First-principles data

ScFe in Pm-3m by DFT-r2SCAN -> total magnetic moment 1.48 μB per formula unit
triclinic HfNbCu2 in No. 2 by DFT-r2SCAN -> total magnetic moment 0.00 μB per formula unit